{"compound": "ScInGaN3", "space_group": "P3m1", "method": "DFT-PBEsol", "cell volume per atom [A^3/atom]": 11.0}
{"compound": "CaF2-type PtAl2", "system": "(110) biaxial strain, ε∥ = +2.4%, ε⊥ = 0", "method": "DFT-r2SCAN", "electronic density of states near the Fermi level (within about 0.2 eV) [states/eV per atom]": 0.386, "mean carrier speed at the Fermi energy [10⁵ m/s]": 10.17, "ħω_p (directional average) [eV]": 8.004, "product of resistivity and electron mean free path, averaged over directions [10⁻¹⁶ Ω m²]": 8.406, "ΔE vs. the undeformed cell [meV/atom]": 18.29, "⟨σ∥⟩ (tension positive) [GPa]": 6.715}
{"compound": "vacancy-ordered double perovskite Rb2TiCl6", "space_group": "Fm-3m", "method": "DFT-PBEsol", "lowest optical phonon frequency at Γ (imaginary shown as negative) [cm-1]": 40.12}
{"compound": "Na3Ag3Sb2", "space_group": "R-3m", "method": "DFT-PBE", "total magnetic moment per atom [μB per atom]": 0.00}
{"compound": "SrZn2Sb2", "space_group": "P-3m1", "system": "+3% biaxial strain in the (0001) plane", "method": "PBE+D3(BJ)", "remark": "doubtful", "electronic density of states near the Fermi level (within about 0.2 eV) [states/eV per atom]": 0.060}
{"compound": "LiNbCl6", "space_group": "R-3", "system": "temperature: 300, bands: hse06, carriers: holes, doping: 19", "method": "strained cells' levels (r2SCAN, without spin-orbit coupling)", "DP constant for holes [eV]": 0.7}
{"compound": "Sm2O2Se", "space_group": "P-3m1", "method": "DFT-PBE", "remark": "4f moments left out", "total magnetic moment per atom [μB per atom]": 0.00}
{"compound": "Na2CrN2", "space_group": "Ibam", "method": "DFT-r2SCAN", "total magnetic moment per atom [μB per atom]": 0.00}
{"compound": "TaOF3", "space_group": "Cmcm", "method": "DFT-HSE06", "formation energy per atom [eV/atom]": -3.26}
{"compound": "SrCu2O3", "space_group": "Pmmm", "method": "r2SCAN, from the optical spectrum", "intraband plasma frequency [eV]": 4.29}
{"compound": "ilmenite MgSnO3", "method": "DFT-r2SCAN", "density [g cm⁻³]": 5.62, "signed distance to the hull of all other phases (positive above) [meV/atom]": 9, "cohesive energy [eV/atom]": 5.01}
{"compound": "PtCuAl", "space_group": "P3m1", "method": "DFT-PBEsol", "lowest optical phonon frequency at Γ (imaginary shown as negative) [cm-1]": 86.58, "ρab (phonon-limited, 300 K) [micro-ohm cm]": 9.258, "phonon-induced electrical resistivity in the c direction at 300 K [micro-ohm cm]": 7.324, "λep": 0.366, "electronic mean free path ℓ at 300 K [nm]": 10.14}